[r2SCAN+U] SnScNi2O6 (R3, no. 146): E above hull = 59 meV atom⁻¹, density of states at the Fermi level = 0.19 per eV per atom, bare Sommerfeld coefficient = 4.4 mJ/(mol K²), theoretical density = 5.85 g/cm³, formation enthalpy with spin-orbit coupling = -2.015 eV/atom
[r2SCAN] Ga4In5Ag (P4/mmm, no. 123): E above hull = 107 meV atom⁻¹, crystal binding energy relative to isolated atoms = 2.53 eV/atom, density of states at the Fermi level = 0.42 per eV per atom, bare Sommerfeld coefficient = 9.9 mJ/(mol K²), theoretical density = 7.32 g/cm³
[r2SCAN] Sc2HfNb3N6 (C2/m): E above hull = 105 meV atom⁻¹, crystal binding energy relative to isolated atoms = 6.89 eV/atom, density of states at the Fermi level = 0.30 per eV per atom, bare Sommerfeld coefficient = 8.4 mJ/(mol K²), theoretical density = 7.95 g/cm³, formation enthalpy with spin-orbit coupling = -1.687 eV/atom
[r2SCAN] Al3V2 (P4/m, no. 83): crystal binding energy relative to isolated atoms = 4.29 eV/atom, density of states at the Fermi level = 0.65 per eV per atom, bare Sommerfeld coefficient = 7.70 mJ/(mol K²), theoretical density = 4.26 g/cm³
[r2SCAN] pyrite-type PtP2: phonon entropy at 50 K = 3.0 J/(mol K), phonon entropy at 100 K = 14.1 J/(mol K), phonon entropy at 200 K = 40.2 J/(mol K), phonon entropy at 298 K = 62.7 J/(mol K), phonon entropy at 600 K = 109.8 J/(mol K), phonon entropy at 1000 K = 146.7 J/(mol K)
[r2SCAN] AgPdSc2 (Fm-3m, no. 225): lowest q = 0 optical phonon frequency ν_opt (minus sign if imaginary) = 65.76 1/cm, mean linear thermal expansivity at 300 K = 14.55 ×10⁻⁶ K⁻¹, Grüneisen coefficient at a temperature of 300 K = 2.130, Cp at 300 K = 100.64 J/(mol K), entropy at 298.15 K = 165.64 J/(mol K)
[r2SCAN] AuY (Cmcm, no. 63): E above hull = 0.0 meV atom⁻¹, crystal binding energy relative to isolated atoms = 4.73 eV/atom, density of states at the Fermi level = 0.71 per eV per atom, bare Sommerfeld coefficient = 3.36 mJ/(mol K²), theoretical density = 9.98 g/cm³, formation enthalpy with spin-orbit coupling = -1.000 eV/atom
[r2SCAN] ZnRh4Ti5 (P4/mmm, no. 123): E above hull = 75 meV atom⁻¹, crystal binding energy relative to isolated atoms = 5.33 eV/atom, density of states at the Fermi level = 1.07 per eV per atom, bare Sommerfeld coefficient = 25.2 mJ/(mol K²), theoretical density = 8.02 g/cm³
[PBEsol+DMFT] Fe2SrNAs (Cmcm, no. 63): Sommerfeld coefficient γ = 18.075 mJ/(mol K²)
[r2SCAN] In9Ir4Mg11 (Cmmm, no. 65): E above hull = 50 meV atom⁻¹, crystal binding energy relative to isolated atoms = 3.11 eV/atom, density of states at the Fermi level = 0.32 per eV per atom, bare Sommerfeld coefficient = 18.2 mJ/(mol K²), theoretical density = 7.21 g/cm³, formation enthalpy with spin-orbit coupling = -0.234 eV/atom
[r2SCAN+U] CoMgO2 (P2_1/m, no. 11): molar heat capacity at constant volume at 50 K = 4.8 J/(mol K), molar heat capacity at constant volume at 100 K = 24.8 J/(mol K), molar heat capacity at constant volume at 200 K = 60.8 J/(mol K), molar heat capacity at constant volume at 298 K = 78.4 J/(mol K), molar heat capacity at constant volume at 600 K = 93.6 J/(mol K), molar heat capacity at constant volume at 1000 K = 97.6 J/(mol K)
[r2SCAN] NbNaB4 (P6/mmm, no. 191): E above hull = 21 meV atom⁻¹, crystal binding energy relative to isolated atoms = 5.80 eV/atom, density of states at the Fermi level = 0.06 per eV per atom, bare Sommerfeld coefficient = 0.90 mJ/(mol K²), theoretical density = 4.27 g/cm³
[r2SCAN+rVV10] amorphous Al76Zr24 oxide (remark: a learned potential made the glass): S_vib at T = 300 K = 1.74 k_B per atom, zero-point energy (ZPE) = 85.0 meV atom⁻¹
[PBEsol+DMFT at 600 K with a fixed double counting, paramagnetic] B27 FeB: DMFT-calculated electronic gap of the paramagnet = 0.0 eV, m*/m_band (DMFT) = 2.40, DMFT Sommerfeld coefficient per mole of formula units = 21.0 mJ/(mol K²), max. local √⟨m_z²⟩ (DMFT) = 1.92 Bohr magnetons, max. long-lived local moment mz (DMFT, PM phase) = 0.94 Bohr magnetons; vs experimental value: band gap = 0 eV (a metal, no gap), Sommerfeld coefficient = 10.33 mJ/(mol K²)
[r2SCAN] skutterudite RhP3: phonon entropy at 50 K = 2.0 J/(mol K), phonon entropy at 100 K = 12.8 J/(mol K), phonon entropy at 200 K = 46.0 J/(mol K), phonon entropy at 298 K = 75.6 J/(mol K), phonon entropy at 600 K = 138.0 J/(mol K), phonon entropy at 1000 K = 187.6 J/(mol K)
[r2SCAN, quasi-harmonic to first order, at constant pressure, with the electrons' part, if any] Au6Hf11N6 (Pmmn, no. 59): Cp(300 K) from r2SCAN = 515 J/(mol K)